{"compound": "BiCa2Cl", "space_group": "No. 166", "method": "PBEsol", "calculated VBM–CBM gap [eV]": 0.43}
{"compound": "AlO6ScZn3", "space_group": "No. 160", "method": "GW (G₀W₀@PBEsol)", "calculated VBM–CBM gap [eV]": 3.92}
{"compound": "Rh3Sc4", "space_group": "No. 166", "method": "r2SCAN", "calculated VBM–CBM gap [eV]": 0.00}
{"compound": "AlLa2LuO6", "space_group": "No. 14", "system": "on the lattice of La2LuScO6", "method": "r²SCAN+D3(BJ)-ATM", "calculated VBM–CBM gap [eV]": 4.70}